Calculated properties

At the PET-OMAD-S (machine-learned potential) level, MoRu₂ (space group Fd3̄m) shows a conventional cell volume (24 atoms) of 348.5 Å³. At the PET-OMAD-S (machine-learned potential) level, CaAuIn (space group Pnma) shows a conventional cell volume of 279.0 Å³ and a number of formula units Z of 4. According to PBEsol, hexagonal FeGe (space group P6/mmm) has a conventional cell volume (6 atoms) of 82.73 Å³ and a volume per atom of 13.79 Å³. At the r2SCAN+U level, Tl4PaU3O12 (space group Im-3m) shows a conventional cell volume of 656.0 Å³, a number of atoms in the cell of 40 and a volume per atom of 16.40 Å³. According to r²SCAN, CsPbI₂Cl (space group P4/mmm) has a conventional cell volume of 230.2 Å³ and a number of atoms in the cell of 5. According to r²SCAN, CoNiV₂Sb₄ (space group P312) has a conventional cell volume (24 atoms) of 466.8 Å³. According to SevenNet-0 (machine-learned potential), Fe₆Pt₃PdNi₂ (space group P4/mmm) has a conventional cell volume (12 atoms) of 155.0 Å³. According to r2SCAN+rVV10, VFePt₂ (space group P4/mmm) (remark: doubtful) has a conventional cell volume (Z = 1) of 55.88 Å³. At the PBEsol level, cubic vanadium(IV) carbide shows a conventional cell volume of 69.77 Å³ and a number of formula units Z of 4. At the r²SCAN level, Pb3STeSe (space group C2/m) shows a conventional cell volume (Z = 4) of 725.0 Å³. According to RPBE, barium monosilicide (BaSi) (space group Cmcm) has a conventional cell volume of 261.9 Å³ and a number of atoms in the cell of 8. At the MACE-MPA-0 (machine-learned potential) level, Hf2FeNi6 (space group C2/m) shows a conventional cell volume (18 atoms) of 234.3 Å³.